Calculated properties

Compound & Space group & Theory & Result \\
\hline
ZrGe$_{2}$ on AlGaSb$_{2}$(001) & - & DFT (r2SCAN) & interface energy 0.46 J/m^2 \\
Cu2AuAl & Pmmn & DFT (r2SCAN) & mean atomic volume 13.6 Å³/atom \\